Simulation summary

1. VTeS in C2/m: r2SCAN+rVV10 free-carrier plasma frequency 2.35 eV, RMS Fermi velocity 3.52 ×10⁵ m/s, ρλ 40.4 ×10⁻¹⁶ Ω m², minimum plasma energy ħω_p 0.74 eV, maximum plasma frequency 3.65 eV, ρλ along the most favorable axis 20.7 ×10⁻¹⁶ Ω m²
2. Ga₅CoLu in P4/mmm: r2SCAN (remark: without LO-TO splitting) highest optical phonon frequency at Γ 264 cm-1
3. Al₅Cu₄Ni in C2/m: linear response in r2SCAN electron-phonon coupling strength 0.22
4. NiMoFe₂Ta₂ in C2/m: LDA (remark: doubtful: it includes the strain energy of another functional's geometry) formation energy referenced to the R-3m phases of Ta₂Fe₃Ni and Ta₂Mo₃Ni 3.482 meV/atom